Computed values

## BaMoO4(101)/PbF2(111) stack
r²SCAN+rVV10 with HSE06 band edges results
valence offset (film less substrate): 0.0870 eV
conduction offset (film less substrate): 0.183 eV

## Pd16S7 [I-43m]
DFT-r2SCAN results
mean Bader charge (Pd): 0.17 e
mean Bader charge (S): -0.38 e

## EuCuSCl [P4/nmm]
DFT-r2SCAN results
remark: doubtful: it includes the strain energy of another functional's geometry
energy of formation: -1.54 eV per atom

## hexagonal GaN(11-20)/YTaO4(001) interface
r²SCAN+rVV10 results
work of separation: 2.53 J/m²
shortest distance across: 1.87 Å
interface dipole: -0.560 eV